| formula | symmetry | case | method | remark | result | measured |
|---|---|---|---|---|---|---|
| Na2Sn(OH)6 | P-3 | - | the RPA on parting layers (on PBEsol's orbitals, with r²SCAN+rVV10's spacing and relaxation) | - | exfoliation energy by the RPA 22.4 meV/Å² | - |
| monoclinic ZrF4·3H2O | P21/c, monoclinic | - | r²SCAN+rVV10 | - | energy above hull 0.0 meV/atom; cohesive energy 4.45 eV/atom; density 2.87 g/cm³ | ZrF4(H2O)3 (P-1): density = 2.792 g/cm³ (single crystal) |
| tetragonal germanium(IV) oxide | - | (Ga_Ge + F_O) complex | PBE0 | - | binding energy (positive if they attract) (F_O(+1) + Ga_Ge(-1) → F_O–Ga_Ge(0)) 0.70 eV | - |
| orthorhombic PtPd2Cu | Cmcm, orthorhombic | (010) face, 7.7 Å film | HSE12s | doubtful | density of states within about 0.2 eV of the Fermi level 0.835 states/eV per atom | - |